First-principles data

Task: estimate the r²SCAN+U shifted to the HSE06 gap result for rhombohedral CrTi$_{3}$V$_{2}$P$_{6}$O$_{24}$ [R3].
Answer: long-wavelength limit of the optical refractive index n$_{∞}$ 1.89, electronic dielectric constant 3.57, 589 nm refractive index 1.94, long-wavelength birefringence 0.192, 589 nm birefringence 0.057 and photon energy hν at the 1 per micron onset of direct absorption 1.64 eV

Q: What does r2SCAN give for the (10-11) surface of Tl6IrO12 [R-3]?
A: The surface energy γ is 0.72 J m⁻².

Task: estimate the r²SCAN+rVV10 result for orthorhombic IrSr$_{4}$ [Cmce].
Answer: normalized volume derivative of the magnetic moment, (V/M)(dM/dV) 2.10 and incompressibility K 16.6 GPa

Task: estimate the r²SCAN+rVV10 result for orthorhombic BiIn$_{2}$Ba [Cmcm] (remark: elastically unstable).
Answer: density 7.06 g/cc

Task: estimate the r²SCAN+rVV10 result for CsYMnTe3 [Cmcm].
Answer: principal component of the electric field gradient at the cesium site 3.64 ×10²¹ V/m², electric field gradient asymmetry η at the cesium nucleus 0.36, size of the Cs NMR quadrupolar coupling C$_{Q}$ 0.302 MHz, frequency of the uppermost Cs NQR line 0.064 MHz, principal component of the electric field gradient at the yttrium site 2.60 ×10²¹ V/m² and electric field gradient asymmetry η at the yttrium nucleus 0.02

Task: estimate the r²SCAN+rVV10 result for cation-ordered rock-salt lithium orthoniobate (110) covered by cubic cadmium telluride (110).
Answer: ideal work of separation (W$_{sep}$) 0.544 J m⁻², minimum atom–atom distance between film and substrate 2.25 Å and interface dipole potential step ΔV 0.975 eV

Task: estimate the HSE06+D3 result for trigonal Be$_{2}$Mg$_{3}$P$_{2}$S$_{2}$ [P$\bar{3}$m1].
Answer: theoretical bandgap 2.00 eV

Task: estimate the r2SCAN result for monoclinic LaC$_{2}$ (lanthanum dicarbide) [C2/c].
Answer: unscreened intraband plasma energy 4.55 eV, minimum unscreened plasma energy over polarizations 3.52 eV, lowest volume plasmon energy E$_{p}$ 2.68 eV, extent of the optically clear region above the plasmon energy 0.21 eV, plasmonic quality factor −ε$_{1}$/ε$_{2}$ at 633 nm 2.0 and solar absorptance of an opaque sample 36 %

Q: What does HSE06 give for orthorhombic Nb$_{2}$SrO$_{4}$ [Pbcm]?
A: The theoretical bandgap is 1.86 eV.

Task: estimate the r2SCAN result for trigonal W$_{5}$Nb$_{4}$La$_{4}$O$_{27}$ [P$\bar{3}$c1].
Answer: magnetic moment 0.00 Bohr magnetons per atom

Q: What does r2SCAN give for the (021) surface of NiSbF [Pmmn] (ending in NiSb over 2 F)?
A: The surface energy γ is 0.31 J m⁻².

Task: estimate the v2-sregTM result for KBa2PtO6 [P4/mmm].
Answer: theoretical bandgap 0.00 eV